Calculated properties

Compound & Method & Remark & Result \\
\hline
tetragonal AgGaTe2(101) grown on cubic PbS(111) & r²SCAN+rVV10 with HSE06 band edges & - & VBO (AgGaTe2 relative to PbS) 0.0356 eV \\
F-43m CuBr(110) on I-42d CuGaSe2(110) & r²SCAN+rVV10 with HSE06 band edges & - & VBO (CuBr relative to CuGaSe2) -0.260 eV; CBO (CuBr relative to CuGaSe2) 0.564 eV \\
cubic InP(111)A grown on rhombohedral Al2O3(0001), lattice match 2 & r²SCAN+rVV10 with HSE06 band edges & - & VBO (InP relative to Al2O3) 3.70 eV; CBO (InP relative to Al2O3) -3.12 eV \\
tetragonal AlInAs2(100) [zincblende (110)] grown on cubic GaAs(110) & hybrid DFT (HSE06) & not checked against measurements & VBO (AlInAs2 relative to GaAs) -0.08 eV; CBO (AlInAs2 relative to GaAs) 0.00 eV \\
tetragonal MnO2(110) grown on cubic CdSe(110) & r²SCAN+rVV10 with HSE06 band edges & - & VBO (MnO2 relative to CdSe) -1.10 eV; CBO (MnO2 relative to CdSe) -0.72 eV \\
cubic AlSb(110) grown on cubic Si(110) & r²SCAN+rVV10 with HSE06 band edges & - & VBO (AlSb relative to Si) -0.270 eV; CBO (AlSb relative to Si) 0.168 eV \\
cubic Bi4Ge3O12(110) grown on cubic MgO(100) & r²SCAN+rVV10 with HSE06 band edges & - & VBO (Bi4Ge3O12 relative to MgO) 0.0762 eV; CBO (Bi4Ge3O12 relative to MgO) -2.03 eV \\
cubic BeTe(100) grown on tetragonal ZnGeAs2(100), lattice match 2 & r²SCAN+rVV10 & not checked against measurements & VBO (BeTe relative to ZnGeAs2) 0.01 eV; CBO (BeTe relative to ZnGeAs2) 1.45 eV \\
tetragonal Cu2ZnGeTe4(001) grown on cubic InP(100) & r²SCAN+rVV10 with HSE06 band edges & - & VBO (Cu2ZnGeTe4 relative to InP) 0.705 eV; CBO (Cu2ZnGeTe4 relative to InP) -0.287 eV \\
tetragonal Ba2ZnN2(001) grown on tetragonal ThOTe(001) & r²SCAN+rVV10 with HSE06 band edges & - & VBO (Ba2ZnN2 relative to ThOTe) 0.44 eV; CBO (Ba2ZnN2 relative to ThOTe) 1.08 eV \\
trigonal BaMg2P2(0001) grown on trigonal BaMg2Bi2(0001) & r²SCAN+rVV10 with HSE06 band edges & - & VBO (BaMg2P2 relative to BaMg2Bi2) -1.14 eV; CBO (BaMg2P2 relative to BaMg2Bi2) 0.05 eV \\
tetragonal MgGeAs2(110) grown on tetragonal AgAlSe2(110), lattice match 2 & r²SCAN+rVV10 & this method missed its lab check & VBO (MgGeAs2 relative to AgAlSe2) 0.53 eV; CBO (MgGeAs2 relative to AgAlSe2) -0.02 eV \\
P-4m2 AlInAs2(100) [zincblende (110)] on Pnma YScO3(001) & r²SCAN+rVV10 with HSE06 band edges & - & VBO (AlInAs2 relative to YScO3) 2.87 eV; CBO (AlInAs2 relative to YScO3) -2.04 eV \\
monoclinic YNbO4(22-1) grown on trigonal ZrSe2(0001) & r²SCAN+rVV10 with HSE06 band edges & - & VBO (YNbO4 relative to ZrSe2) -2.64 eV; CBO (YNbO4 relative to ZrSe2) 1.70 eV \\
cubic AlAs(110) grown on tetragonal GeO2(110) & r²SCAN+rVV10 with HSE06 band edges & - & VBO (AlAs relative to GeO2) 1.98 eV; CBO (AlAs relative to GeO2) 0.206 eV \\
cubic RuGe(110) grown on cubic HfO2(110) & r²SCAN+rVV10 with HSE06 band edges & - & VBO (RuGe relative to HfO2) 3.31 eV; CBO (RuGe relative to HfO2) -1.57 eV \\